Simulation summary

DFT (r2SCAN) run on hexagonal La(OH)3 (P63/m) finished: computed minimum vertical gap between the valence and conduction bands = 4.29 eV
r2SCAN+U run on NaMnSbO3 (#2) finished: computed minimum vertical gap between the valence and conduction bands = 3.09 eV
hybrid DFT (HSE06) run on MgZrNi2Sb2 (#122) finished: computed minimum vertical gap between the valence and conduction bands = 0.41 eV
hybrid DFT (HSE06) run on SrTh2I6 (#164) finished: computed minimum vertical gap between the valence and conduction bands = 1.17 eV
r2SCAN+rVV10 run on SrEuSiO4 (P-3m1) finished: computed minimum vertical gap between the valence and conduction bands = 0.66 eV
hybrid DFT (HSE06) run on chalcopyrite lithium selenoindate finished: computed minimum vertical gap between the valence and conduction bands = 2.58 eV, D_calc = 4.41 g/cc, energy relative to competing phases = -83 meV atom⁻¹; vs observed: LiInSe2 (orthorhombic, Pna21): band gap = 2.86 eV (direct), density = 4.47 g/cm³
hybrid DFT (HSE06) run on NaYTiO4 (P-421m) finished: computed minimum vertical gap between the valence and conduction bands = 4.26 eV
hybrid DFT (HSE06) run on CuScTe2 (#9) finished: computed minimum vertical gap between the valence and conduction bands = 0.78 eV, D_calc = 5.68 g/cc